compound & space group & method & result \\
\hline
Ni7Ge2Si2 & P3m1 & DFT (LDA) & unit cell volume 124.2 Å³; number of atoms in the cell 11 \\
body-centered cubic Mo & - & r2SCAN+D4 & unit cell volume (2 atoms) 31.08 Å³; volume per atom 15.54 Å³ \\
ZnBi2TiO6 & P4/mmm & DFT-PBE & unit cell volume 123.6 Å³; number of atoms in the cell 10; volume per atom 12.36 Å³ \\
monoclinic GaAlSiO5 & Pc & MACE-MPA-0 (machine-learned potential) & unit cell volume 371.3 Å³; number of formula units Z 4; volume per atom 11.60 Å³ \\